{"compound": "W4Mo5", "space_group": "I4/mmm", "method": "r2SCAN", "formation energy [eV/atom]": 0.0}
{"compound": "ZrW2TaC4", "space_group": "C2/m", "method": "SOGGA", "remark": "doubtful: it includes the strain energy of another functional's geometry", "formation energy [eV/atom]": -0.4}
{"compound": "GdRu2SiC", "space_group": "Cmcm", "method": "r2SCAN", "formation energy [eV/atom]": -0.7}
{"compound": "Ti2TaWC4", "space_group": "P2/m", "method": "r2SCAN", "formation energy [eV/atom]": -0.7}
{"compound": "LaFeAl", "space_group": "C2/m", "method": "r2SCAN", "formation energy [eV/atom]": -0.2}
{"compound": "NdYFe2B2", "space_group": "P4mm", "method": "r2SCAN", "formation energy [eV/atom]": -0.3}
{"compound": "Cs2ZnSn3Se8", "space_group": "P212121", "method": "vdW-DF3-opt2", "formation energy [eV/atom]": -0.7}
{"compound": "Ag3InGa2Se6", "space_group": "C2/m", "method": "SG4", "formation energy [eV/atom]": -0.3}
{"compound": "Li2Pb2PSb", "space_group": "R3m", "method": "PBEsol", "formation energy [eV/atom]": -0.2}
{"compound": "TaNb2Te5", "space_group": "C2221", "method": "r2SCAN+rVV10", "formation energy [eV/atom]": -0.5}
{"compound": "Ba2Sc2P2O", "space_group": "I4/mmm", "method": "PBEsol", "formation energy [eV/atom]": -1.8}
{"compound": "MoSSe", "space_group": "P21/m", "method": "r2SCAN+rVV10", "formation energy [eV/atom]": -0.8}